## intermetallic Ba₄RhCuZn₂ [P-6m2]
r2SCAN+rVV10 results
remark: metallic, and in good metals electrons carry most of the heat
bulk over shear modulus: 3.39
longitudinal sound speed: 2.33 km/s
transverse sound speed: 1.07 km/s
mean sound speed: 1.21 km/s
Debye temperature: 108 K
minimum lattice thermal conductivity: 0.23 W/(m K)

## copper mercury gallium telluride CuHg₂GaTe₄ [Cm]
HSE results
remark: doubtful: the gap is so narrow that the bands may be inverted
electron effective mass: 0.05 m_e

## intermetallic MgLa₂Zn₃In₄ [P-4m2], neutral indium monovacancy (V_In) (site 1 of 3), 30-atom cell
HSE results
density of states within about 0.4 eV of the Fermi level: 0.316 states/eV per atom

## pyrite-type CdSe₂
r2SCAN+rVV10 results
elastic constant (C11): 86.7 GPa
elastic constant (C12): 47.4 GPa
elastic constant (C44): 24.6 GPa

## Ti3RhSi3 [Cmcm]
r²SCAN results
resistivity times mean free path along worst axis: 33.1 ×10⁻¹⁶ Ω m²

## HfSnGe2O8 [Cmmm]
GGA-PBEsol results
bulk modulus: 218 GPa

## Cu₃Au(100)/Ca₃BN₃(110) interface
r2SCAN+rVV10 results
remark: this method failed a lab check: work of separation
work of separation: 1.49 J/m²

## Ti₈ON₃ [Immm]
r²SCAN results
volume: 12.2 Å³/atom